Simulation summary

When rhombohedral Fr2LiPd3F12 [R-3m, rhombohedral] is calculated with r2SCAN meta-GGA, the volume is 16.5 Å³ per atom.
When monoclinic Sc4SbAsSe2 [P2/m, monoclinic] is calculated with r2SCAN meta-GGA, the Drude plasma energy ħΩ_p is 4.01 eV, the Fermi-surface rms average of vF is 5.37 ×10⁵ m/s, the ρ0λ product is 17.3 ×10⁻¹⁶ Ω m², the lowest plasma frequency ωp is 3.67 eV, the largest intraband plasma frequency is 4.25 eV and the ρ0λ along the best axis is 15.7 ×10⁻¹⁶ Ω m².
We ran r²SCAN + spin-orbit coupling on tetragonal Ta2Co2AlSb [I-42d, tetragonal] (remark: The undoped crystal's own electrons and holes change the coefficient by 10 μV/K or more up to 10¹⁹ per cm³ at 900 K, and the second set's often at heavier doping and lower temperature too. Those values hang on the gap, and on giving electrons and holes the same relaxation time. HSE06 gives these bands a gap of 1.31 eV) and found that its undoped Seebeck coefficient at 600 K is -68 μV/K and its undoped Seebeck coefficient at 900 K is -176 μV/K.
When substitutional sulfur on the silicon site in SiO glass (atomic ratio Si:O = 33.3:66.7) (mean over sites) is calculated with HSE06 hybrid DFT (remark: this method failed its lab check; a learned potential made the glass; HSE06 spreads holes too much in silica), the U_eff = E(q+1) + E(q−1) − 2E(q) at q = +1 is -1.06 eV and the U_eff = E(q+1) + E(q−1) − 2E(q) at q = 0 is 3.56 eV.